Simulation summary

Compound; Symmetry; Method; per-atom electron population of the occupied Y(4d) states; per-atom electron population of the occupied Re(5d) states; DOS-weighted average of E − E_F over occupied Re 5d states [eV]; per-atom electron population of the occupied C(2p) states; DOS-weighted average of E − E_F over occupied C 2p states [eV]
Y2ReC2; Pnma; DFT (r2SCAN); 2.0; 5.7; -3.27; 3.3; -3.43